Q: What does SevenNet-l3i5 (machine-learned potential) give for the Fe-Rh-Ni compound FeRhNi (space group No. 107) (remark: doubtful: it relaxed to a cell whose proportions differ from the given one's by over 8%)?
A: The elastic constant C44 is 83.96 GPa, the Poisson's ratio (Voigt–Reuss–Hill average) is 0.396, the longitudinal wave velocity of the polycrystalline aggregate is 6.272 km s⁻¹, the aggregate shear-wave velocity VS is 2.601 km s⁻¹ and the ΘD (elastic) is 380.8 K.